Calculated properties

Compound	Symmetry	Functional	Remark	Total spin moment [μB/formula unit]
cubic Ta3NbC4	#221	DFT (r2SCAN)	-	0.00
cubic NbNiAl	#216	DFT (r2SCAN)	-	0.00
monoclinic Na5Ca3Mn2Se10	#12	DFT (r2SCAN)	the magnetic order is undecided	5.26
Fe4Ga3Ge	P4/mmm	AM05	another spin order may be lower	1.40